DFT results

DFT (r2SCAN) run on Nb3Zn3N in Fd-3m finished: elastic stiffness constant C11 = 319 GPa, elastic stiffness constant C12 = 118 GPa, elastic stiffness constant C44 = 116 GPa
r2SCAN with HSE06 band edges run on β-KBH4, Ca atom occupying a K lattice site (remark: further charges may be stable) finished: unpaired-electron count n_unp at a net charge of +1 = 0.00, unpaired-electron count n_unp at a net charge of 0 = 1
r2SCAN+rVV10 with HSE06 band edges run on AlCd2AgTe4 in I-42m, Si atom occupying an Al lattice site finished: FWHM at 300 K of the luminescence from hole capture by a centre of charge 0 = 0.29 eV
r2SCAN+rVV10 run on FeS6F2 in P-1 finished: elastic stiffness constant C11 = 41.1 GPa, elastic stiffness constant C12 = 4.3 GPa, elastic stiffness constant C13 = 8.9 GPa, elastic stiffness constant C22 = 49.6 GPa, elastic stiffness constant C23 = 21.0 GPa, elastic stiffness constant C33 = 63.9 GPa
DFT-PBEsol run on Ti2TaAlC2 in P-3m1, N substituting for C (next to 3 Ta and 3 Ti), 1 in 16 (remark: doubtful) finished: substitutional energy = -1.41 eV
DFT (r2SCAN) run on Ag2Mg2La in I4/mmm finished: magnitude of CQ(Mg) = 3.83 MHz, highest ν_NQR(Mg) = 1.15 MHz, EFG Vzz (Ag) = -5.94 ×10²¹ V/m², asymmetry parameter of the electric field gradient at Ag = 0.00
DFT (r2SCAN) run on ZnCuYGe2 in I-4m2 finished: ρ = 6.89 g/cm3
DFT (r2SCAN) run on GaHgSbTe (011) surface in I212121 finished: surface energy = 0.37 J/m2